First-principles data

iron cobalt oxide FeCoO2 [No. 123] | PBEsol (remark: not the ground state) | magnetic moment per formula unit: 6.93 μB
skutterudite CeFe4P12 | r2SCAN | net magnetic moment: 0.00 μB per formula unit
U2NiGa6 intermetallic [No. 225] | r2SCAN | total magnetic moment: 0.00 μB per formula unit
Nd2Ge2O7 [C2/m] | r2SCAN (remark: 4f moments left out) | total magnetic moment: 0.00 μB per formula unit
RuAg intermetallic [No. 65] | PBE (remark: another spin order may be lower) | magnetic moment per formula unit: 0.71 μB
Fe2Pd2Ni3 intermetallic [No. 12] | PBEsol | total magnetization per formula unit: 8.19 Bohr magnetons
TiCuAl [Imma] | PBEsol | net moment per formula unit: 0.90 μB
copper sulfate [No. 63] | r2SCAN | total spin moment per formula unit: 0.00 μB
magnesium cadmium antimonide MgCdSb2 [No. 19] | r²SCAN+rVV10 | total spin moment: 0.00 μB per formula unit
PdPt8 intermetallic [No. 139] | r2SCAN | magnetic moment per formula unit: 2.91 μB
NaRuGe [I-42m] | r2SCAN | total magnetization per formula unit: 0.00 Bohr magnetons
manganese tantalum sulfide MnTa3S8 [No. 186] | r2SCAN | total magnetic moment per formula unit: 4.41 μB
WCo intermetallic [No. 166] | r²SCAN+rVV10 | net magnetic moment: 1.58 μB per formula unit
red lead [No. 55] | r2SCAN | total magnetization per formula unit: 0.00 Bohr magnetons
cerium hafnium nitride CeHf3N4 [No. 166] | r2SCAN | net moment per formula unit: 0.00 μB
Mn3Ga intermetallic [No. 139] | r2SCAN | total spin moment per formula unit: 3.46 μB
CaZn(SO4)2 [No. 12] | HSE06 | total spin moment: 0.00 μB/formula unit
BeFeNi2 intermetallic [No. 123] | PBE (remark: another spin order may be lower) | total magnetization per formula unit: 3.14 Bohr magnetons
mercury indium telluride HgIn4Te3 [No. 13] | r²SCAN+rVV10 | magnetic moment: 0.00 μB/formula unit
CsNb2AsSe2 [P-6m2] | r²SCAN+rVV10 | total magnetic moment: 0.00 μB per formula unit
YFe3 [R-3m] | r²SCAN+rVV10 | magnetic moment per formula unit: 6.40 μB
MnPd3Cu2 intermetallic [No. 164] | r2SCAN | total magnetic moment: 4.77 μB per formula unit
FeSb2F8 [P-1] | r²SCAN+U+rVV10 | magnetic moment per formula unit: 0.00 μB
Sc4Mg4B6O5 [No. 166] | PBE | magnetic moment per formula unit: 0.00 μB
LuYSe2F2 [Immm] | r2SCAN | net moment: 0.00 μB/formula unit
magnesium ruthenium oxide Mg2Ru3O8 [No. 12] | OFR2 (remark: other calculations of this phase find no net moment) | total magnetic moment: 1.53 μB per formula unit
Co3Cu2AgIn2 intermetallic [No. 160] | BEEF-vdW (remark: another spin order may be lower) | total magnetic moment: 2.95 μB per formula unit
Co6GeB2 [No. 71] | r2SCAN | net magnetic moment: 7.25 μB/formula unit
Fe3Al4 intermetallic [No. 139] | r2SCAN | total magnetic moment: 3.82 μB per formula unit
cobalt ruthenium silicide Co3RuSi4 [No. 146] | LDA | total spin moment: 0.46 μB per formula unit
lanthanum terbium titanium oxide La2TbTiO6 [No. 11] | r²SCAN+U (remark: 4f moments left out) | total spin moment: 0.00 μB/formula unit
YMgSn intermetallic [No. 139] | r2SCAN | magnetic moment: 0.00 μB/formula unit